Q: What does vdW-DF-cx give for Se (space group I4/mmm)?
A: The conventional cell volume (4 atoms) is 91.98 Å³.

Task: estimate the HSE06 result for spinel MoLi2O4.
Answer: conventional cell volume (56 atoms) 599.8 Å³

Q: What does r²SCAN give for Th2Te3Se3 (space group Pm)?
A: The conventional cell volume is 265.3 Å³ and the number of formula units Z is 1.

Q: What does PBEsol give for intermetallic CoCu4 (space group P4_2/m)?
A: The conventional cell volume (20 atoms) is 223.1 Å³.